Simulation summary

r²SCAN run on tetragonal Ge4Pt3RhSr2 [P-4m2, No. 115] finished: unit cell volume = 193.5 Å³, number of atoms in the cell = 10, volume per atom = 19.35 Å³